At the HSE level, nitrogen replacing oxygen (N_O) in Bi1 O4 Te1 [C2, #5] (Wyckoff site 4c, atomic coordinates 0.1, 0.3, 0.36) shows a trap level Et − Ev (0/1+) of 1.06 eV, a trap depth Ec − Et (0/1+) of 2.69 eV, a trap level Et − Ev (1−/0) of 1.30 eV and a trap depth Ec − Et (1−/0) of 2.45 eV.
At the r²SCAN level, a (100)-oriented surface of intermetallic ZrRh4Zn2Ga [P4/mmm, #123] (terminated by ZrRh2Zn over Rh2ZnGa and, on the other side, terminated by Rh2ZnGa over ZrRh2Zn) shows an averaged surface energy E_surf of 1.98 J/m2 and a mean tensile surface stress averaged over in-plane directions of 3.1 N/m.